First-principles data

Q: What does r2SCAN meta-GGA give for orthorhombic RbKWO4 (Cmcm)?
A: The unit cell volume (28 atoms) is 573.4 Å³.

Task: estimate the vdW-DF2 result for tetragonal AgCuIn4 (P4/mmm).
Answer: unit cell volume (6 atoms) 165.5 Å³

Task: estimate the r2SCAN meta-GGA result for tetragonal CaMg4HgSi (P4/mmm).
Answer: unit cell volume 155.4 Å³ and number of atoms in the cell 7

Task: estimate the Tersoff (force field) result for hexagonal BeO (P6_3/m).
Answer: unit cell volume 112.4 Å³ and number of formula units Z 6

Task: estimate the WC result for tetragonal CaAlGa3 (I-4m2).
Answer: unit cell volume 198.5 Å³, number of formula units Z 2 and volume per atom 19.85 Å³

Task: estimate the GGA-PBEsol result for tetragonal CaPdGeSi2 (I4mm).
Answer: unit cell volume (Z = 2) 180.7 Å³

Q: What does r²SCAN+rVV10 give for orthorhombic Ca2CoSi (Fmm2)?
A: The unit cell volume (16 atoms) is 412.2 Å³ and the volume per atom is 25.76 Å³.

Task: estimate the DFT-LDA result for orthorhombic WAg (Cmmm).
Answer: unit cell volume (Z = 2) 62.42 Å³ and volume per atom 15.60 Å³

Q: What does r2SCAN meta-GGA give for trigonal BaY2S3 (P-3m1)?
A: The unit cell volume (Z = 1) is 145.2 Å³ and the volume per atom is 24.20 Å³.

Q: What does GFN1-xTB (tight binding) give for tetragonal GeSi4C5 (I-4)?
A: The unit cell volume is 229.2 Å³, the number of atoms in the cell is 20 and the volume per atom is 11.46 Å³.

Task: estimate the GGA-PBEsol result for CsCuSe (P63/mmc).
Answer: unit cell volume 164.7 Å³ and number of atoms in the cell 6

Q: What does r2SCAN meta-GGA give for tetragonal ScTi3N4 (I4/mmm)?
A: The unit cell volume is 158.2 Å³ and the number of formula units Z is 2.

Q: What does SevenNet-0 (machine-learned potential) give for CuAuSn (P42/mmc) (remark: doubtful: it relaxed to a cell whose proportions differ from the given one's by over 8%)?
A: The unit cell volume is 120.1 Å³, the number of formula units Z is 2 and the volume per atom is 20.02 Å³.

Q: What does MACE-MPA-0 (machine-learned potential) give for Rb2NaInBr4 (P2/m)?
A: The unit cell volume (Z = 1) is 305.7 Å³ and the volume per atom is 38.22 Å³.

Task: estimate the r2SCAN meta-GGA result for monoclinic Bi2Te2O7 (C2/m).
Answer: unit cell volume 370.5 Å³ and number of formula units Z 2

Q: What does r²SCAN+rVV10 give for V2O3(SO4)2 (C2/c)?
A: The unit cell volume (60 atoms) is 717.0 Å³ and the volume per atom is 11.95 Å³.

Task: estimate the PET-OMat-S (machine-learned potential) result for cubic WIr2 (Fd-3m).
Answer: unit cell volume (Z = 8) 376.6 Å³

Q: What does PBEsol, at 300 K with vibrations, on the crystal relaxed again in that give for B2 TiCo (Pm-3m)?
A: The unit cell volume is 25.56 Å³ and the number of atoms in the cell is 2.

Task: estimate the r2SCAN meta-GGA result for tetragonal Ni9Al2Ga (P4/mmm).
Answer: unit cell volume (Z = 1) 132.0 Å³

Task: estimate the GGA-PBEsol result for orthorhombic SnSi2Ge3 (Cmc2_1).
Answer: unit cell volume 559.5 Å³ and number of atoms in the cell 24

Task: estimate the GGA-PBEsol result for monoclinic Zn2Sn2Sb3P (C2).
Answer: unit cell volume 456.9 Å³ and number of formula units Z 2

Task: estimate the PET-OMat-S (machine-learned potential) result for tetragonal BaTiNiAs2 (I-4m2).
Answer: unit cell volume (Z = 2) 220.9 Å³

Q: What does r2SCAN meta-GGA give for Ir2ZnGa (Cmmm)?
A: The unit cell volume (8 atoms) is 109.0 Å³.

Q: What does LC-ωPBE give for Ag2Pb2S3 (C2/m)?
A: The unit cell volume (Z = 2) is 346.2 Å³.

Task: estimate the SevenNet-0 (machine-learned potential) result for trigonal Ga3AlN2Sb2 (P3m1).
Answer: unit cell volume 147.8 Å³ and number of formula units Z 1

Q: What does r²SCAN+U give for triclinic CoMn2ReO6 (P1)?
A: The unit cell volume (10 atoms) is 110.3 Å³.

Q: What does SevenNet-0 (machine-learned potential) give for tetragonal ZrRhAg2 (I4/mmm)?
A: The unit cell volume (8 atoms) is 139.7 Å³ and the volume per atom is 17.46 Å³.

Q: What does MACE-MPA-0 (machine-learned potential) give for tetragonal WFeIr6 (P4/mmm)?
A: The unit cell volume (8 atoms) is 116.0 Å³.

Task: estimate the r2SCAN meta-GGA result for CaAuInAl (Amm2).
Answer: unit cell volume (16 atoms) 347.5 Å³

Task: estimate the MACE-MPA-0+D3(BJ) (machine-learned potential) result for orthorhombic SrZnOTe (Cmc2_1).
Answer: unit cell volume 368.0 Å³ and number of formula units Z 4

Task: estimate the r2SCAN meta-GGA result for trigonal AlS (P-3m1).
Answer: unit cell volume (4 atoms) 91.72 Å³

Task: estimate the SevenNet-0+D3(BJ) (machine-learned potential) result for Y2ScInN4 (R3m).
Answer: unit cell volume (hexagonal axes, 24 atoms) 315.8 Å³